Q: What does rev-vdW-DF2 give for WCrSe4 in P-6m2?
A: The cell volume V is 118.4 Å³ and the number of formula units Z is 1.

Q: What does DFT (r2SCAN) give for Al2CS in R-3m?
A: The unit-cell volume (hexagonal axes) is 380.6 Å³ and the number of atoms in the cell is 24.

Q: What does PET-OMAD-S (machine-learned potential) give for GaAl3P3Bi in R3m?
A: The unit cell volume (hexagonal axes, Z = 3) is 546.3 Å³ and the volume per atom is 22.76 Å³.

Q: What does DFT-PBEsol give for GeO2 in Pna21 (remark: doubtful: two programs disagree under PBEsol)?
A: The unit cell volume (12 atoms) is 186.8 Å³ and the volume per atom is 15.57 Å³.